Simulation summary

compound, space group, case, method, remark, result
tetragonal CrAu7, "P4/mmm, #123", -, GGA-PBEsol, -, net magnetic moment μ 0.54 μ_B/atom
indium phosphide (110) grown on AlInAs2 (100) [zincblende (110)], -, -, r2SCAN+rVV10 with dielectric-dependent hybrid r2SCAN band edges, not checked against measurements, valence band discontinuity ΔE_v (positive if higher in InP) -0.24 eV; conduction band discontinuity ΔE_c (positive if higher in InP) -0.30 eV
rhombohedral Sr2Rh3Si, "R-3m, #166", -, r²SCAN, -, unscreened plasma frequency 4.18 eV; root-mean-square Fermi velocity 5.17 ×10⁵ m/s; ρ_0λ product 16.0 ×10⁻¹⁶ Ω m²; minimum plasma frequency 3.84 eV; max. plasma freq. 4.79 eV; ρ_0λ along the best axis 12.0 ×10⁻¹⁶ Ω m²
monoclinic MnTa2O6, "C2/m, #12", -, GGA-PBEsol, without LO-TO splitting, maximum zone-center phonon frequency (no LO-TO splitting) 822 1/cm
monoclinic Ag2CdGeTeSe3, "Cm, #8", "H_i, at the chemical potential limit most favorable to the defect", r2SCAN+rVV10 with HSE06 band edges, -, "defect formation energy ΔH_D,q (q = +1, E_F = E_V) 0.96 eV; defect formation energy ΔH_D,q (q = 0, E_F = E_V) 1.64 eV; defect formation energy ΔH_D,q (q = -1, E_F = E_V) 2.48 eV"
monoclinic CuNb2O6, "P21/c, #14", "neutral v_Nb, Wyckoff position 4e at (0.27, 0.16, 0.65), Nb-rich limit", r²SCAN, -, formation energy without structural relaxation 17.84 eV
I-42d AgAlS2(101) on R3m BaTiO3(11-20), -, -, r2SCAN+rVV10 with HSE06 band edges, -, valence band discontinuity ΔE_v (positive if higher in AgAlS2) 1.17 eV; conduction band discontinuity ΔE_c (positive if higher in AgAlS2) 0.697 eV
orthorhombic La2Pd4Zn5, "Fmmm, #69", -, r²SCAN, -, volumetric mass density 8.22 g cm⁻³; energy relative to competing phases 13 meV/atom; cohesive energy 3.53 eV per atom; electronic density of states at the Fermi level N(E_F) 0.43 per eV per atom
cubic Y4Ga12Al, "Im-3m, #229", -, r²SCAN, -, elastic tensor component C11 97.1 GPa; elastic tensor component C12 66.4 GPa; elastic tensor component C44 34.8 GPa
trigonal Cr2PSe6, "P-31m, #162", -, r2SCAN+rVV10, -, EFG tensor eigenvalue V_zz for Cr -0.60 ×10²¹ V/m²; EFG asymmetry parameter η at the Cr site 0.57; magnitude of the Cr quadrupole coupling constant 2.19 MHz; position of the highest-frequency peak in the chromium NQR spectrum 1.15 MHz; EFG tensor eigenvalue V_zz for P 0.76 ×10²¹ V/m²; EFG asymmetry parameter η at the P site 0.37
ZrGeO4, I41/amd, -, r²SCAN, -, net magnetic moment μ 0.00 μ_B/atom
Bi2O3, P-421c, Sn on Bi's site, r2SCAN with HSE06 band edges, further charges may be stable, (+1/-1) level relative to the valence band maximum 2.12 eV; (+1/-1) level's depth below the conduction band minimum 0.56 eV
tetragonal Mn2RuIr9, "P4/mmm, #123", -, r²SCAN, -, rigidity modulus 197 GPa; E 488 GPa; Poisson's ratio σ 0.24; volumetric mass density 19.2 g cm⁻³; modulus of hydrostatic compression 311 GPa; universal anisotropy index (5G_V/G_R + K_V/K_R − 6) 0.28
B4 MgSe(11-20) surface, -, "terminated by MgSe over MgSe, from the bulk band edges", r2SCAN+rVV10, -, valence band maximum below the vacuum level 6.56 eV
orthorhombic AuP, "Imma, #74", -, HSE, -, theoretical lowest direct bandgap 1.25 eV; theoretical electronic band gap E_g with SOC included 1.06 eV; volumetric mass density 7.63 g cm⁻³; energy relative to competing phases -52 meV/atom
cubic Mg3GaO, "Pm-3m, #221", -, HISS, -, K_0 79 GPa
tetragonal La2TiRh3P4, "P-4m2, #115", -, r²SCAN, -, K_0 141 GPa
diamond cubic Si, -, (Te_Si + O_i) complex, HSE, -, (+2/+1) level relative to the valence band maximum 0.78 eV; (+2/+1) level's depth below the conduction band minimum 0.36 eV; (+1/0) level relative to the valence band maximum 1.05 eV; (+1/0) level's depth below the conduction band minimum 0.09 eV
tetragonal CdZnSe2, "P-4m2, #115", H_i, r2SCAN+rVV10 with HSE06 band edges, -, (+1/-1) level relative to the valence band maximum 1.46 eV; (+1/-1) level's depth below the conduction band minimum 0.38 eV
monoclinic Ag2In2Te3Se, "C2, #5", n-type carriers, HSE06 with spin–orbit coupling, -, maximum PF/τ at 300 K 1.1 ×10¹⁰ W/(m K² s); maximum PF/τ at 600 K 3.0 ×10¹⁰ W/(m K² s); maximum PF/τ at 900 K 5.5 ×10¹⁰ W/(m K² s)
ZrTiTa2, F-43m, -, r²SCAN, -, saturation magnetization 0.21 T; P(E_F) 17 %
cubic Sm2Ru3Sn5, "I-43m, #217", -, r²SCAN, -, "total m_s (with SOC, excl. 4f) 0.10 μB per formula unit"
tetragonal Ba8SrMg4H, "I4/m, #87", -, r²SCAN, -, nearest-neighbour bond length d(Ba–H) 2.92 Å; nearest-neighbour bond length d(Sr–H) 3.11 Å; nearest-neighbour bond length d(Sr–Mg) 3.68 Å; nearest-neighbour bond length d(Ba–Mg) 3.69 Å
hexagonal Ag5Sn, "P-62m, #189", biaxially strained by -1% in the (0001) plane, PET-OMat-S (machine-learned potential), -, wavenumber of the lowest-lying optical phonon at the Brillouin zone centre (negative if imaginary) 52.22 1/cm
KPuO2, R-3m, -, r²SCAN, -, effective valence band density of states (300 K) 4.5e+19 cm^-3; VB1–VB2 splitting in the spin channel of the VBM 0.49 eV
monoclinic YMn4C3, "Pm, #6", -, r²SCAN, the magnetic order is undecided, maximum local magnetic moment 2.89 Bohr magnetons; saturation magnetization 0.12 T; modulus of the electron spin polarization P(E_F) 4 %; energy of the lowest non-ferromagnetic order relative to the ferromagnetic state -63.1 meV per magnetic atom
monoclinic Y5Se5S2, "C2/m, #12", -, r2SCAN+rVV10, -, ΔE_f -2.26 eV per atom
rhombohedral TaNbAuC, "R3m, #160", -, r²SCAN, -, interband ε_2 at 3 eV 15; interband ε_2 at 5 eV 8.6
MgTaIr2, Fm-3m, -, GGA-PBEsol, -, density of states N(E) averaged over approximately E_F ± 0.2 eV 0.920 states/eV per atom; average Fermi velocity 3.158 10⁵ m/s
triclinic NaLiCO3, "P1, #1", -, HSE, -, theoretical lowest direct bandgap 6.65 eV; theoretical electronic band gap E_g with SOC included 6.65 eV
monoclinic Mg5Zn(NO3)(OH)7F4, "P21, #4", -, r2SCAN+rVV10, -, volume 9.5 Å³ per atom
hexagonal Mn3Pt, "P63/mmc, #194", -, r²SCAN, -, closest Mn–Mn contact distance 2.69 Å; nearest-neighbour bond length d(Mn–Pt) 2.73 Å